DFT results

compound & space group & system & theory & result \\
\hline
NpK$_{2}$SbO$_{6}$ & Fm$\bar{3}$m & - & DFT-r2SCAN & shortest Sb–O distance 1.99 angstrom; shortest Np–O distance 2.14 angstrom; shortest K–O distance 2.92 angstrom \\
Zr$_{2}$HfS$_{2}$Se$_{4}$ & P3m1 & -0.75% biaxial strain in the (0001) plane & r2SCAN+D3(BJ) & softest optical mode frequency at q = 0 (negative if unstable) 20.13 cm-1 \\
SrZrB$_{2}$O$_{6}$(0001) slab & R$\bar{3}$ & terminated by a half layer of Sr over BO$_{3}$, from the bulk band edges & DFT-HSE06 & surface electron affinity χ -0.64 eV \\
HP-SnAgEr & - & - & DFT-r2SCAN & real part of the dielectric function at 633 nm 9.7; imaginary part of the dielectric function at 633 nm 19 \\